Calculated properties

InGaAlSb3 (space group Imm2), O_Sb, Wyckoff site 2b, x = 0, y = 0.5, z = 0.59, growth conditions minimizing the defect formation energy; r2SCAN+rVV10 with HSE06 band edges (remark: further charges may be stable); ΔHf (EF = E_VBM + Eg/2): 2.62 eV
3C-SiC, Zn_i, at the chemical potential limit most favorable to the defect; r2SCAN with HSE06 band edges (remark: further charges may be stable); ΔHf (EF = E_VBM + Eg/2): 5.46 eV